Calculated properties

When monoclinic In3Se2S2 [C2/m] ((001) in-plane biaxial strain of -4.5%) is calculated with r2SCAN, the longest In bond length in the first coordination shell is 2.833 angstrom and the strain component in the direction normal to (001) is 3.695 %. When wolframite InTaO4 [P2/c] (-2% uniaxial strain along [100]) is calculated with PBEsol, the longest In bond length in the first coordination shell is 2.220 angstrom and the average transverse strain is 0.793 %.